Simulation summary

cubic SrPt4Bi12 in Im-3, cubic
functional: r2SCAN+rVV10
remark: with spin-orbit coupling
E_hull (compound itself excluded from the hull): 61 meV/atom

monoclinic Co3Ni2Pt in C2, monoclinic
functional: DFT-r2SCAN
E_hull (compound itself excluded from the hull): 39 meV/atom
cohesive energy: 4.91 eV atom⁻¹
electronic density of states at the Fermi level N(E_F): 0.71 per eV per atom

Al2MoSe4 in P1
functional: r2SCAN+rVV10
E_hull (compound itself excluded from the hull): 61 meV/atom

rhombohedral germanium(II) telluride in R-3m, rhombohedral
functional: r2SCAN+rVV10
E_hull (compound itself excluded from the hull): -36 meV/atom
electronic density of states at the Fermi level N(E_F): 0.03 per eV per atom